First-principles data

monoclinic C13H13N3O3 (P2_1)
functional: r²SCAN+rVV10
minimum H–N interatomic distance: 1.02 angstrom
minimum H–O interatomic distance: 1.03 angstrom
minimum C–H interatomic distance: 1.08 angstrom
minimum C–O interatomic distance: 1.23 angstrom
minimum C–N interatomic distance: 1.33 angstrom
NN C–C separation: 1.39 angstrom